According to r²SCAN, SrY5Mg6 (Immm) has a volume of 29.0 Å3/atom.
According to r²SCAN, MgPt$_9$In$_2$ intermetallic (P4/mmm) has an In quadrupolar coupling constant C$_Q$ (absolute value) of 10.5 MHz and a highest NQR transition frequency for In of 1.74 MHz.
At the r²SCAN level, orthorhombic tantalum(V) nitride shows an average linear coefficient of thermal expansion (CTE) at 1000 K of 5.5 ppm/°C and an average linear coefficient of thermal expansion (CTE) at 1300 K of 5.6 ppm/°C.
At the r²SCAN level, Hf$_4$Co$_3$Al$_{16}$ intermetallic (P4/mmm) shows a real part of the dielectric function at 633 nm of 0.11 and an imaginary relative permittivity (2nk) at 633 nm of 23.
According to r2SCAN+rVV10, C$_{12}$H$_8$FN$_2$O$_2$V (P$\bar{1}$) has an energy above the ground-state hull of 202 meV/atom, an E$_{coh}$ of 5.49 eV per atom and a D$_{calc}$ of 1.84 g/cm³.
At the PBEsol level, CoSn intermetallic (P6/mmm) shows an E$_{form}$ of -0.15 eV per atom. In the lab, it shows a formation enthalpy of -7 kcal/mol (298 K).
At the PBEsol level, V$_2$Mn$_3$Al intermetallic (Cmmm) (remark: doubtful) shows a volume of 11.7 Å3/atom.
According to HSE06, TiRu$_6$Rh intermetallic (Fm$\bar{3}$m) has a calculated band gap of 0.00 eV.
According to r²SCAN, BaNiSi$_2$ (barium nickel silicide) (Pmmn) has a mean ε2 over 800–2500 nm (interband only, no Drude term) of 13.
According to r²SCAN, YMgScS4 (Imma) has a m*$_h$,a of 0.95 m_e, an effective mass of holes in the c direction of 1.2 m_e and a m*$_h$,b of 1.5 m_e.
At the r2SCAN+rVV10 level, NpSbTe (P4/nmm) shows a mean Bader atomic volume of neptunium of 22.4 Å³, a mean Bader atomic volume of antimony of 29.2 Å³ and a mean Bader atomic volume of tellurium of 35.5 Å³.
At the r2SCAN+rVV10 level, single-layer MoSi$_2$N$_4$ supported on Sb (01$\bar{1}$2) shows an unrelaxed W$_{sep}$ of 0.311 J m-2, a vertical distance between the monolayer and the surface of 3.538 Å, a contact work function of 4.243 eV and a vacuum level change (sheet-covered minus bare surface) of -0.274 eV.
At the r²SCAN level, dinickel nitride (P4/mmm) shows an unscreened Drude plasma frequency ħω_p of 5.00 eV, a smallest principal value of unscreened ħω_p of 4.43 eV, a lowest plasmon energy of 10.78 eV, a solar absorptance of an opaque sample of 43 %, a visible transmittance T$_{vis}$ at a film thickness of 10 nm of 26 % and a hyperbolic bandwidth of 0.00 eV.
According to HSE06, B$_2$O$_3$NH$_3$ (R3) has a calculated minimum vertical gap between the valence and conduction bands of 6.72 eV.
According to r²SCAN, potassium strontium vanadate (P2$_1$2$_1$2$_1$) has a bulk modulus B of 64 GPa.
At the HSE06 level, La2Ni3As4 (P-4m2) shows a calculated band gap of 0.00 eV.
According to r²SCAN, IrCu2Ga (P4/mmm) (remark: doubtful: differences from other cells or methods may come from unequal k-meshes, smearings or other settings) has a minimum optical phonon frequency ω$_{min}$ at the Γ point (imaginary modes negative) of 133.6 cm-1.
According to PBEsol, zircon-type lutetium orthovanadate (uniaxial [110] strain of +2%, laterally clamped) has a minimum optical phonon frequency ω$_{min}$ at the Γ point (imaginary modes negative) of 102.0 cm-1, an average high-frequency dielectric constant of 4.441 and a long-wavelength refractive index n$_∞$ averaged over polarisation directions of 2.107.
At the r²SCAN level, YSc2AgN (P4/mmm) shows a saturation magnetization of 0.12 T and a spin polarization of the density of states at the Fermi level of 23 %.
According to r²SCAN, Co$_2$ZnAl intermetallic (P4/mmm) has a hyperbolic bandwidth of 0.00 eV and a mean ε2 over 800–2500 nm (interband only, no Drude term) of 20.
According to r²SCAN, Fe$_7$Al$_3$ intermetallic (P4/mmm) has a maximum local moment m$_{max}$ of 2.70 μB, a saturation magnetization of 0.00 T, a magnitude of the spin polarisation of the Fermi-level density of states of 0.00 % and a lowest energy among non-FM spin configurations, referenced to FM of -8 meV per magnetic atom.
At the r²SCAN level, Mg$_6$Ag$_{10}$Ga intermetallic (P$\bar{3}$1m) shows a calculated band gap of 0.00 eV.
At the r²SCAN level, Zr3RhPd2Zn3 (P-62m) shows a nearest-neighbour bond length d(Rh–Zn) of 2.62 Å, a nearest-neighbour bond length d(Pd–Zn) of 2.65 Å and a nearest-neighbour bond length d(Zr–Rh) of 2.78 Å.
At the r2SCAN+rVV10 level, a SrSnO$_3$ (001)/BP (110) junction shows an interface separation energy of 2.68 J m-2, a minimum atom–atom distance between film and substrate of 1.45 Å and an interface dipole (ID) of -1.39 eV.
At the optB88-vdW level, MgCuAl intermetallic (Cmcm) (remark: doubtful: it includes the strain energy of another functional's geometry) shows an E$_{form}$ of -0.14 eV per atom.
At the PBEsol level, L12 Au$_3$Cu (biaxially strained by +2% in the (110) plane) (remark: without LO-TO splitting) shows a highest optical phonon frequency at Γ of 170 cm-1.
According to r2SCAN, quasi-harmonic to first order, MgSb$_4$O$_9$ (P2/c) has a thermal expansion coefficient along the c axis at 300 K calculated with r2SCAN of 2.7 ppm/°C.
According to r²SCAN, BiMg2RhO6 (R3) has a single-crystal elastic constant C15 of 2.4 GPa.
At the HSE06 level, Ca$_2$TiO$_4$ (calcium titanium oxide) (I4/mmm) shows a volume of 12.4 Å3/atom.
According to r²SCAN, 10H-zinc sulfide (300 K) has a cutoff frequency for 50% of the phonon heat transport of 54 cm-1 and a cutoff frequency for 90% of the phonon heat transport of 105 cm-1.
At the r2SCAN+rVV10 level, Pnma NiGe(001) on P4/nmm SnO(001) (remark: this method failed a lab check: work of separation) shows an interface separation energy of 0.79 J m-2.
According to r²SCAN, potassium hexafluorohafnate (Fm$\bar{3}$m) (remark: has imaginary modes; without LO-TO splitting) has a highest optical phonon frequency at Γ of 604 cm-1.